Simulation summary

Compound; Symmetry; Functional; Result
tetragonal ScAuAl₂; No. 123; DFT-r2SCAN; "abs(C_Q) for Al 6.59 MHz; highest NQR transition frequency for Al 1.77 MHz"
orthorhombic InS; No. 71; r2SCAN+rVV10; "mean atoms-in-molecules (AIM) basin volume for In 22.3 Å³; mean atoms-in-molecules (AIM) basin volume for S 29.3 Å³"
tetragonal CoNiAl₂; No. 123; DFT-r2SCAN; "electric field gradient asymmetry η at the aluminum nucleus 0.84; abs(C_Q) for Al 1.33 MHz; highest NQR transition frequency for Al 0.362 MHz"
trigonal HfSn₂O₆; No. 162; LC-ωPBE; theoretical lowest direct bandgap 10.66 eV